Fe4Co in R-3m | DFT-r2SCAN | total spin moment 12.39 μB/formula unit
L12 CrPt3 in Pm-3m | rev-vdW-DF2 | total spin moment 2.63 μB/formula unit